Calculated properties

According to PBE+D2, a free-standing 2D crystal of NiSO (R3m) (1L nanosheet) (remark: doubtful: it includes the strain energy of another functional's geometry) has a heat of formation of -0.27 eV atom⁻¹.
According to GGA-PBEsol, cubic perovskite CsCdF3 has a lowest zone-center optical phonon frequency (negative if imaginary) of 76.05 1/cm, an average κL at 300 K of 1.415 W/m·K and an average κL at 300 K (isotopically pure) of 1.417 W/m·K.
At the GGA-PBEsol level, AlGaF6 (R-3) shows a bulk elastic modulus of 39 GPa.
According to r²SCAN, GdIr2B2 (Fddd) has a shear modulus of elasticity of 54 GPa and a modulus of elasticity in tension of 148 GPa.
At the r2SCAN+U level, Mn5CCl6 (F-43m) (remark: the magnetic order is undecided) shows a maximum atomic magnetic moment μ_max of 4.53 μB and a magnetic polarization J of 0.19 T.
At the GGA-PBEsol level, LiCoSe2 (R-3m) shows a density of 5.675 g/cm³, a mean nearest-neighbor separation of 2.465 Å, an a-axis length of 3.548 Å, a lattice constant c of 18.02 Å and an average distance from the Se site to its 6 nearest neighbors of 2.551 Å.
According to r²SCAN, Sc2ZrO5 (P-1) (remark: without LO-TO splitting) has a maximum zone-center phonon frequency (no LO-TO splitting) of 761 1/cm.
At the PET-MAD-S 1.6 (machine-learned potential) level, InGaBAlP4 (Pm) shows a cell volume per atom of 19.1 Å3/atom.
According to PBE+D3, 3C-SiC (F-43m) ((001)-plane biaxial strain: -3%, cell clamped out of plane) has an energy relative to the unstrained structure of 32.88 meV per atom and a mean in-plane normal stress in the tension-positive convention of -17.66 GPa.
According to PBE0@PBE, NaNbS2 (P63/mmc) has a calculated direct band gap of 2.585 eV.
According to r²SCAN, UIr2BeSi (P4/nmm) has a maximum atomic magnetic moment μ_max of 2.17 μB, a magnetic polarization J of 0.00 T, an absolute value of the spin polarization at EF of 0.0 % and a ferromagnetic stabilization energy relative to the lowest competing magnetic order of -55 meV per magnetic atom.
At the r²SCAN level, KMn2H5 (P321) shows a density of 2.12 g/cm³ and an E_coh of 2.40 eV atom⁻¹.